Simulation summary

With SevenNet-0 (machine-learned potential), we obtain for MnRh2Ga (Fm-3m) a ΔH_f of -0.53 eV atom⁻¹. Calculations on WMo2Cr (P4mm, no. 99) with r2SCAN yield a ΔH_f of 0.12 eV atom⁻¹. Calculations on Ti4N (Pm-3m, no. 221) with r2SCAN yield a single-crystal elastic constant C11 of 263 GPa, a single-crystal elastic constant C12 of 115 GPa and a single-crystal elastic constant C44 of 100 GPa. Calculations on Ba4Y2Cu6O13 (Pmmm) (at 300 K) with r2SCAN (remark: metallic, and in good metals electrons carry most of the heat; the lattice part leaves out scattering by electrons, so may be too high) yield a lattice thermal conductivity along the a axis within a single 100 nm grain of 3.4 W/m-K, a κ_L along b in a single 100 nm grain of 2.6 W/m-K and a κ_L along c in a single 100 nm grain of 0.89 W/m-K. With HSE06, we obtain for CuV3O9 (C2/c, no. 15) a calculated direct band gap of 2.28 eV. Calculations on MoCu2B4 (Immm, no. 71) with PET-OMat-S (machine-learned potential) (remark: without LO-TO splitting) yield an ω_max(Γ) of 923 cm^-1. With PET-OMat-S (machine-learned potential), we obtain for ordered Sn0.5Si0.5PbO4 (C2/m, no. 12) a lowest zone-center optical phonon frequency (negative if imaginary) of 64.39 cm^-1, an orientation-averaged phonon thermal conductivity at room temperature of 7.701 W/m-K and an orientation-averaged phonon thermal conductivity at room temperature for isotopically pure material of 7.740 W/m-K. Calculations on LaMg2Zn3 (P6/mmm, no. 191) with r2SCAN yield a shear modulus G of 40.9 GPa, a Young's modulus of 99.0 GPa, a Poisson's coefficient ν of 0.21, a ρ of 5.21 g/cm³, an incompressibility K of 57.0 GPa and an elastic anisotropy index Aᵁ of 0.14. With HSE12s, we obtain for Ca2AgSn (Fm-3m) an electronic density of states near the Fermi level (within about 0.2 eV) of 0.364 states/eV per atom and an average band velocity magnitude at E_F of 6.599 10⁵ m/s. With PET-OMat-S (machine-learned potential), we obtain for CoPt2Ni9 (P-3m1, no. 164) ((0001) biaxial strain, ε = +1%) an E_strained − E_unstrained of 2.811 meV/atom and an average in-plane normal stress (+ tensile, − compressive) of 3.791 GPa. With PET-OMAD-S+D3(BJ) (machine-learned potential), we obtain for BeSe (P4/nmm, no. 129) (+0.5% strain applied along the [100] axis) a volume of 16.9 Å³/atom. With r2SCAN, we obtain for Fe13Co3 (P4/mmm, no. 123) a Fe 3d PDOS at E_F (states/eV/Fe atom) of 0.42 and a Co 3d PDOS at E_F (states/eV/Co atom) of 0.23. Calculations on a germanium atom occupying a scandium lattice site in thortveitite (Sc2Si2O7) (1 in every 6 substituted) with HSE06 yield a calculated maximum bandgap in the neighbourhood of the Fermi energy of 2.761 eV, a calculated HOMO-LUMO gap of 1.573 eV, a total spin magnetic moment of the cell of 1 μB and a max. atomic spin moment m_s of 0.385 μB. Calculations on a fluorine atom occupying a sulfur lattice site in wurtzite ZnS (P63mc, no. 186) with r2SCAN with HSE06 band edges (remark: further charges may be stable) yield a (1+/1-) thermodynamic transition level above the valence band edge of 2.55 eV and a (1+/1-) thermodynamic transition level below the conduction band edge of 0.89 eV. With r2SCAN, we obtain for Pd2Pt2Au3 (C2/m, no. 12) a ħω_p of 4.88 eV, a r.m.s. Fermi speed of 4.89 ×10⁵ m/s, a λ × ρ_0 of 12.1 ×10⁻¹⁶ Ω m², a minimum plasma frequency of 4.04 eV, a maximum Drude plasma frequency of 5.60 eV and a ρ_0λ along the best axis of 10.5 ×10⁻¹⁶ Ω m². With r2SCAN+rVV10, we obtain for Os(0001) on MoN(10−11) (δ-MoN structure) a work of separation W_sep of 4.66 J/m², an interfacial work of adhesion (bounded above by 2γ of the metal) of 4.66 J/m², an angle of contact of 74 deg and a vertical distance across the interface of 1.94 Å. With r2SCAN+U, we obtain for Ac2NpO5 (C2/c, no. 15) a shortest Np–O distance of 2.19 Å and a shortest Ac–O distance of 2.43 Å. With r2SCAN+U+rVV10, we obtain for KTlMn2Br6 (C2/c) a Mn 3d-band center vs. VBM (occupied states) of -3.42 eV, an electron occupation of the 4p subshell per bromine atom of 5.6 and a Br 4p-band center vs. VBM (occupied states) of -1.95 eV. Calculations on the (11-1) surface of V2Se9 (C2/c, no. 15) (top layer Se, then Se and Se) with r2SCAN+rVV10 yield a direction-averaged surface stress (tensile positive) of 0.1 N/m. Calculations on Ta3WS6 (R3, no. 146) with WC yield an electronic density of states near the Fermi level (within about 0.2 eV) of 0.523 states/eV per atom. With r2SCAN, we obtain for the (110) surface of ZnAlON (Pmc21, no. 26) a surface energy of 1.80 J/m². Calculations on Zn3V2O8 (P-1, no. 2) with r2SCAN yield a ΔH_f of -2.13 eV atom⁻¹. With r2SCAN+SOC, we obtain for Zr6PtAg (Pm-3, no. 200) a ΔH_f of -0.31 eV atom⁻¹. With r2SCAN, we obtain for ZrTi2InB (P4/mmm, no. 123) a ρλ along the worst axis of 79.0 ×10⁻¹⁶ Ω m².